First-principles data

[PET-OMAD-S (machine-learned potential)] Al3Ag [P4/mmm, No. 123]: Voigt–Reuss–Hill shear modulus = 34.82 GPa, E_VRH = 92.56 GPa, elastic tensor component C11 = 140.6 GPa, elastic tensor component C12 = 73.79 GPa, elastic tensor component C13 = 56.08 GPa, elastic tensor component C33 = 158.6 GPa
[PET-OMAD-S (machine-learned potential)] ScSe [P63/mmc, No. 194], using the ScTe cell parameters: Voigt–Reuss–Hill shear modulus = 22.57 GPa, E_VRH = 54.00 GPa, elastic tensor component C11 = 56.37 GPa, elastic tensor component C12 = 3.54 GPa, elastic tensor component C13 = 24.52 GPa, elastic tensor component C33 = 53.70 GPa
[PET-OMAD-S (machine-learned potential)] IrPd [P4/mmm, No. 123]: Voigt–Reuss–Hill shear modulus = 127.1 GPa, E_VRH = 330.8 GPa, maximum zone-centre vibrational frequency of the computational cell = 238.6 cm^-1, mixing enthalpy (reference states: Pd and Ir, both in space group Fm-3m) = 173.8 meV atom⁻¹, Voigt-Reuss-Hill Poisson ratio ν_VRH = 0.301, polycrystalline longitudinal sound velocity = 5.054 km/s
[PET-OMAD-S (machine-learned potential)] B2 OsAl: Voigt–Reuss–Hill shear modulus = 112.5 GPa, E_VRH = 291.3 GPa, elastic tensor component C11 = 337.2 GPa, elastic tensor component C12 = 186.5 GPa, elastic tensor component C44 = 147.1 GPa, Voigt-Reuss-Hill Poisson ratio ν_VRH = 0.295
[EAM (force field)] CoAl3 [P4/mmm]: Voigt–Reuss–Hill shear modulus = 37.82 GPa, E_VRH = 99.10 GPa, elastic tensor component C11 = 152.0 GPa, elastic tensor component C12 = 53.95 GPa, elastic tensor component C13 = 69.57 GPa, elastic tensor component C33 = 101.9 GPa
[SevenNet-0 (machine-learned potential)] NbC [F-43m, No. 216]: Voigt–Reuss–Hill shear modulus = 39.26 GPa, E_VRH = 110.8 GPa, elastic tensor component C11 = 261.1 GPa, elastic tensor component C12 = 180.8 GPa, elastic tensor component C44 = 38.69 GPa, Voigt-Reuss-Hill Poisson ratio ν_VRH = 0.411 [lab value: NbC (Fm-3m): shear modulus = 167 GPa (average shear modulus), Young's modulus = 580 GPa, Poisson's ratio = 0.229]
[PET-OMAD-S (machine-learned potential)] ScInAlN3 [P3m1, No. 156]: Voigt–Reuss–Hill shear modulus = 119.5 GPa, E_VRH = 301.3 GPa, elastic tensor component C11 = 388.1 GPa, elastic tensor component C12 = 135.9 GPa, elastic tensor component C13 = 101.8 GPa, elastic tensor component C33 = 429.8 GPa
[PET-OMAD-S (machine-learned potential)] ordered Na0.25Li0.75I [Pm-3m, No. 221]: Voigt–Reuss–Hill shear modulus = 12.77 GPa, E_VRH = 31.68 GPa, maximum zone-centre vibrational frequency of the computational cell = 180.0 cm^-1, E_mix (ref. NaI and LiI, both Fm-3m) = 20.64 meV atom⁻¹, Voigt-Reuss-Hill Poisson ratio ν_VRH = 0.240, polycrystalline longitudinal sound velocity = 3.005 km/s
[PBEsol] cubic BAs [F-43m, No. 216], (001) plane strained biaxially by +0.75%: Voigt–Reuss–Hill shear modulus = 126.9 GPa, E_VRH = 289.4 GPa, strain energy Es = 1.435 meV atom⁻¹, mean biaxial stress (tension positive) = 2.279 GPa, Voigt-Reuss-Hill Poisson ratio ν_VRH = 0.140 [lab value: unstrained BAs (cubic, F-43m): Young's modulus = 388 GPa (single crystal), Poisson's ratio = 0.22; unstrained BAs (zincblende, F-43m): shear modulus = 128 GPa (single crystal, averaged)]
[PET-OMAD-S (machine-learned potential)] ordered Ga0.5Al0.5Sb [P-4m2, No. 115]: Voigt–Reuss–Hill shear modulus = 27.83 GPa, E_VRH = 69.99 GPa, elastic tensor component C11 = 90.66 GPa, elastic tensor component C12 = 17.58 GPa, elastic tensor component C13 = 35.64 GPa, elastic tensor component C33 = 73.46 GPa
[PBEsol] ordered In0.5Al0.5P [P-4m2, No. 115]: Voigt–Reuss–Hill shear modulus = 38.11 GPa, E_VRH = 98.06 GPa, elastic tensor component C11 = 136.5 GPa, elastic tensor component C12 = 35.33 GPa, elastic tensor component C13 = 59.53 GPa
[MACE-MPA-0 (machine-learned potential)] Sc2BiO4I [P4/mmm]: Voigt–Reuss–Hill shear modulus = 28.46 GPa, E_VRH = 76.75 GPa, elastic tensor component C11 = 148.2 GPa, elastic tensor component C12 = 75.19 GPa, elastic tensor component C13 = 41.39 GPa, elastic tensor component C33 = 150.3 GPa
[MACE-MPA-0 (machine-learned potential)] TaNb2Sb [Ama2, No. 40]: Voigt–Reuss–Hill shear modulus = 88.86 GPa, E_VRH = 234.2 GPa, maximum zone-centre vibrational frequency of the computational cell = 207.8 cm^-1, E_mix (ref. Nb3Sb and Ta3Sb, both Pm-3n) = 0.513 meV atom⁻¹, Voigt-Reuss-Hill Poisson ratio ν_VRH = 0.318, polycrystalline longitudinal sound velocity = 5.538 km/s
[MACE-MPA-0 (machine-learned potential)] cubic CdTe: Voigt–Reuss–Hill shear modulus = 11.81 GPa, E_VRH = 31.65 GPa, elastic tensor component C11 = 41.64 GPa, elastic tensor component C12 = 28.63 GPa, elastic tensor component C44 = 17.60 GPa, Voigt-Reuss-Hill Poisson ratio ν_VRH = 0.340 [lab value: shear modulus = 14.2 GPa, Young's modulus = 36.5 GPa (polycrystal, 298 K, hot-pressed Irtran), C11 = 53.5 GPa (cubic), C12 = 38.4 GPa (zincblende, 77 K), C44 = 19.9 GPa (cubic, single crystal), Poisson's ratio = 0.4]
[PBEsol] ordered K0.25Na0.75Br [Pm-3m, No. 221]: Voigt–Reuss–Hill shear modulus = 10.45 GPa, E_VRH = 26.57 GPa, maximum zone-centre vibrational frequency of the computational cell = 184.4 cm^-1, E_mix (ref. NaBr and KBr, both Fm-3m) = 32.15 meV atom⁻¹, Voigt-Reuss-Hill Poisson ratio ν_VRH = 0.272, polycrystalline longitudinal sound velocity = 3.283 km/s
[PBE+D3(BJ)] ordered SbTe0.5Se0.5 [P3m1, No. 156]: Voigt–Reuss–Hill shear modulus = 28.07 GPa, E_VRH = 69.47 GPa, elastic tensor component C11 = 91.93 GPa, elastic tensor component C12 = 23.18 GPa, elastic tensor component C13 = 30.51 GPa, elastic tensor component C33 = 54.06 GPa